DFT results

monoclinic C₃₆H₄₂Cr (C2) by r2SCAN+rVV10 => elastic constant C46 -2.2 GPa
NiB12H12 (C2/c) by r2SCAN+rVV10 (remark: elastically unstable) => elastic constant C46 -4.2 GPa
triclinic C₁₆H₁₂CoN₈ (P-1) by r2SCAN+rVV10 => elastic constant C45 4.0 GPa, elastic constant C46 8.5 GPa, elastic constant C56 5.6 GPa
monoclinic intermetallic HfAgAu₄ (C2/m) by r2SCAN meta-GGA => elastic constant C46 -5.6 GPa
triclinic lanthanum magnesium rhenium oxide (La₅MgRe₃O₁₆) (P-1) by r2SCAN meta-GGA => elastic constant C44 77.7 GPa, elastic constant C55 75.0 GPa, elastic constant C66 75.6 GPa, elastic constant C14 6.5 GPa, elastic constant C15 3.7 GPa, elastic constant C16 -16.2 GPa
MgMnCrS4 (C2/c) by r2SCAN meta-GGA => elastic constant C11 97.6 GPa, elastic constant C12 71.5 GPa, elastic constant C13 63.1 GPa, elastic constant C22 105 GPa, elastic constant C23 71.1 GPa, elastic constant C33 104 GPa
hexagonal hafnium iron germanide (HfFe₆Ge₆) (P6/mmm) by r2SCAN meta-GGA => elastic constant C11 275 GPa, elastic constant C12 80.4 GPa, elastic constant C13 69.1 GPa, elastic constant C33 317 GPa, elastic constant C44 69.4 GPa
triclinic sodium uranium tungsten oxide (Na₂UW₂O₁₀) (P-1) by r2SCAN meta-GGA => elastic constant C24 1.5 GPa, elastic constant C25 10.2 GPa, elastic constant C26 37.9 GPa, elastic constant C34 -4.0 GPa, elastic constant C35 11.8 GPa, elastic constant C36 8.6 GPa
triclinic lithium aluminum molybdate (LiAlMo₂O₈) (P-1) by r2SCAN meta-GGA => elastic constant C45 -4.3 GPa, elastic constant C46 -6.9 GPa, elastic constant C56 3.6 GPa
rhombohedral zinc hexafluorostannate (ZnSnF₆) (R-3) by r2SCAN meta-GGA => elastic constant C11 52.3 GPa, elastic constant C12 -9.2 GPa, elastic constant C13 25.9 GPa, elastic constant C33 87.5 GPa, elastic constant C44 43.5 GPa, elastic constant C14 -19.2 GPa
cubic intermetallic V₆FeCo (Pm-3) by r2SCAN meta-GGA => elastic constant C11 407 GPa, elastic constant C12 104 GPa, elastic constant C44 88.3 GPa
Y2Se3 (C2/c) by r2SCAN+rVV10 => elastic constant C11 68.8 GPa, elastic constant C12 27.1 GPa, elastic constant C13 29.0 GPa, elastic constant C22 97.8 GPa, elastic constant C23 40.8 GPa, elastic constant C33 98.2 GPa
orthorhombic strontium bismuth antimonide (Sr₂BiSb₂) (Immm) by r2SCAN+rVV10 => elastic constant C11 69.9 GPa, elastic constant C12 40.4 GPa, elastic constant C13 24.5 GPa, elastic constant C22 85.6 GPa, elastic constant C23 9.8 GPa, elastic constant C33 83.1 GPa
monoclinic barium nickel fluoride (Ba₂Ni₃F₁₀) (C2/m) by r2SCAN+U => elastic constant C44 41.1 GPa, elastic constant C55 29.7 GPa, elastic constant C66 40.1 GPa, elastic constant C15 -1.5 GPa, elastic constant C25 3.5 GPa, elastic constant C35 10.1 GPa
trigonal Ge₂As₂Te₅ (P-3m1) by r2SCAN+rVV10 => elastic constant C11 103 GPa, elastic constant C12 21.4 GPa, elastic constant C13 23.4 GPa, elastic constant C33 42.9 GPa, elastic constant C44 31.0 GPa, elastic constant C14 -14.2 GPa
orthorhombic yttrium molybdenum carbide (Y₅Mo₂C₇) (Cmmm) by r2SCAN meta-GGA => elastic constant C11 345 GPa, elastic constant C12 76.6 GPa, elastic constant C13 49.6 GPa, elastic constant C22 290 GPa, elastic constant C23 93.3 GPa, elastic constant C33 271 GPa
TiNi3-type ThPd3 (P63/mmc) by r2SCAN meta-GGA => elastic constant C11 233 GPa, elastic constant C12 109 GPa, elastic constant C13 112 GPa, elastic constant C33 213 GPa, elastic constant C44 45.2 GPa
K4UO5 (P-1) by r2SCAN meta-GGA => elastic constant C44 24.9 GPa, elastic constant C55 22.9 GPa, elastic constant C66 19.9 GPa, elastic constant C14 1.4 GPa, elastic constant C15 5.2 GPa, elastic constant C16 2.4 GPa
rhombohedral intermetallic SrCu₂Ga (R-3m) by r2SCAN meta-GGA => elastic constant C11 149 GPa, elastic constant C12 52.4 GPa, elastic constant C13 16.8 GPa, elastic constant C33 97.7 GPa, elastic constant C44 12.0 GPa, elastic constant C14 0.1 GPa
orthorhombic barium germanide (Ba₃Ge₅) (Cmcm) by r2SCAN meta-GGA => elastic constant C44 24.1 GPa, elastic constant C55 28.5 GPa, elastic constant C66 23.0 GPa
La3SbP2 (Immm) by r2SCAN+rVV10 => elastic constant C44 28.4 GPa, elastic constant C55 68.2 GPa, elastic constant C66 30.0 GPa
Li2Eu5O8 (C2/m) by r2SCAN meta-GGA => elastic constant C44 32.4 GPa, elastic constant C55 80.4 GPa, elastic constant C66 55.9 GPa, elastic constant C15 -24.9 GPa, elastic constant C25 -10.1 GPa, elastic constant C35 12.7 GPa
Cs2U2W2O13 (P-1) by r2SCAN meta-GGA => elastic constant C45 -10.0 GPa, elastic constant C46 -1.8 GPa, elastic constant C56 0.4 GPa
trigonal FeCaTeO₆ (P-31c) by r2SCAN+U => elastic constant C11 229 GPa, elastic constant C12 112 GPa, elastic constant C13 57.8 GPa, elastic constant C33 121 GPa, elastic constant C44 45.8 GPa, elastic constant C15 15.6 GPa
triclinic C₂₆H₁₆N₈O₂ (P-1) by r2SCAN+rVV10 => elastic constant C11 16.2 GPa, elastic constant C12 9.7 GPa, elastic constant C13 8.7 GPa, elastic constant C22 23.5 GPa, elastic constant C23 19.5 GPa, elastic constant C33 27.7 GPa
monoclinic iron cobalt phosphide (FeCoP₂) (P2₁/m) by r2SCAN meta-GGA => elastic constant C44 149 GPa, elastic constant C55 150 GPa, elastic constant C66 134 GPa, elastic constant C15 1.3 GPa, elastic constant C25 5.2 GPa, elastic constant C35 -1.0 GPa
ZrCo6Ge6 (P6/mmm) by r2SCAN meta-GGA => elastic constant C11 319 GPa, elastic constant C12 91.7 GPa, elastic constant C13 116 GPa, elastic constant C33 442 GPa, elastic constant C44 95.4 GPa
tetragonal intermetallic HfTiCuAu (P4mm) by r2SCAN meta-GGA => elastic constant C11 200 GPa, elastic constant C12 114 GPa, elastic constant C13 120 GPa, elastic constant C33 219 GPa, elastic constant C44 82.4 GPa, elastic constant C66 94.8 GPa
hexagonal zirconium silicide (Zr₅Si₄) (P6₃/mcm) by r2SCAN meta-GGA => elastic constant C11 271 GPa, elastic constant C12 74.6 GPa, elastic constant C13 72.6 GPa, elastic constant C33 237 GPa, elastic constant C44 89.2 GPa
monoclinic scandium hafnium carbide (Sc₂Hf₂C₃) (C2/m) by r2SCAN meta-GGA => elastic constant C46 -1.8 GPa
monoclinic mercury(II) hydroxide nitrate (Hg(NO₃)(OH)) (P2₁/c) by r2SCAN+rVV10 (remark: elastically unstable) => elastic constant C46 0.2 GPa
hexagonal Ca₃Ge(SO₄)₂(OH)₆·3H₂O (P6₃/mmc) by r2SCAN meta-GGA => elastic constant C11 84.7 GPa, elastic constant C12 33.5 GPa, elastic constant C13 37.5 GPa, elastic constant C33 139 GPa, elastic constant C44 34.2 GPa